Rb2TlNpO6 (space group I4/mmm) by r²SCAN => field gradient Vzz (Rb) 1.67 ×10²¹ V/m², field gradient's asymmetry (Rb) 0.00, quadrupole coupling size (Rb) 5.41 MHz, highest NQR line (Rb) 2.70 MHz, field gradient Vzz (Tl) -75.9 ×10²¹ V/m², field gradient's asymmetry (Tl) 0.00
AlCu2BiSe4 (space group I-42m, tetragonal) by HSE06 + SOC => undoped carriers of each sign (300 K) 2.5e+16 per cm³, undoped carriers of each sign (600 K) 2.7e+18 per cm³, undoped carriers of each sign (900 K) 1.6e+19 per cm³
C2/m Ti8Se3(001) on F-43m SiGe(110) by r²SCAN+rVV10 (remark: this method failed a lab check: work of separation) => work of separation 2.63 J/m²
C20H18O (space group P-1, triclinic) by r²SCAN+rVV10 shifted to the HSE06 gap => onset of direct absorption at 1 per μm 3.36 eV, calculated onset above band gap 0.09 eV, onset of direct absorption at 10 per μm 4.29 eV, direct absorption at 589 nm 0.00 per μm, efficiency of an ideal solar cell 0.5 μm thick by direct absorption 1.3 %
Er3Fe4Ge4 (space group Immm) by r²SCAN (remark: 4f moments left out) => largest atomic moment 2.63 μB, magnetisation 0.00 T, size of the spin polarisation at Fermi level 0.00 %, lead of parallel spins over the best other order -79 meV per magnetic atom
rhombohedral Bi(01-12) grown on tetragonal MnF2(100) by r²SCAN+rVV10 (remark: this method failed a lab check: work of separation) => work of separation 0.37 J/m²
Fe4Sc3P4 (space group Immm, orthorhombic) by r²SCAN => formation energy -0.95 eV/atom
Y3AsTe2 (space group C2/m, monoclinic) by r²SCAN+rVV10 => formation energy -1.71 eV/atom
AuIrV6 (space group Pm-3, cubic) by MACE-MPA-0 (machine-learned potential) => longitudinal speed of sound in a polycrystal 5.346 km/s, transverse speed of sound in a polycrystal 2.786 km/s, elastic Debye temperature 385.2 K
double perovskite RuTbSr2O6 by r²SCAN => largest spin moment within a sphere without 4f moments 1.60 μB, mean spin splitting in the top 1 eV of filled states 0.015 eV, mean spin splitting in the bottom 1 eV of empty states 0.009 eV, best other order less best altermagnet -0.6 meV per magnetic atom
ordered CdSe0.75S0.25 (space group Pmn21, orthorhombic) by r²SCAN and r²SCAN+rVV10 => highest polar longitudinal frequency 285 cm-1
BaGdSi4N7 (space group P63mc) by r²SCAN shifted to the HSE06 gap => onset of direct absorption at 1 per μm 4.66 eV, calculated onset above band gap 0.62 eV, onset of direct absorption at 10 per μm 5.10 eV, direct absorption at 589 nm 0.00 per μm, efficiency of an ideal solar cell 0.5 μm thick by direct absorption 0.0 %
AuAg3S2 (space group R32, rhombohedral), (10-11)-oriented surface, outermost layer Ag, subsurface S by r²SCAN => tensile surface stress averaged over directions 0.2 N/m
Mg4ZrN4 (space group P-1), S on N's site, site 2i at 0.35 0.34 0.49, in the growth that favours it most by r²SCAN with HSE06 band edges => formation energy with Fermi level at valence band top (charge +1) -1.16 eV, formation energy with Fermi level at valence band top (charge 0) 1.22 eV
ordered CuAlSe0.5S1.5 (space group C2, monoclinic) by r²SCAN (remark: signs depend on the cell's orientation) => ions' part of the Pockels coefficient (r63) 0.46 pm/V, ions' part of the Pockels coefficient (r22) -0.05 pm/V, ions' part of the Pockels coefficient (r52) 0.39 pm/V, ions' part of the Pockels coefficient (r41) 0.31 pm/V, ions' part of the Pockels coefficient (r43) 0.51 pm/V
CuTa5 (space group Cmmm, orthorhombic) by PET-MAD-S 1.6 (machine-learned potential) => lowest optical phonon at the zone centre (negative if imaginary) 82.63 cm⁻¹